First-principles data

Compound	Space group	Theory	Remark	Result
zirconium cobalt germanide Zr2CoGe	P21/m	SevenNet-0 (machine-learned potential)	without LO-TO splitting	top zone-centre optical mode 225 cm⁻¹
Sc-Rh-Pd compound Sc4Rh3Pd	P4/mmm	r²SCAN	-	E_form -1.03 eV/atom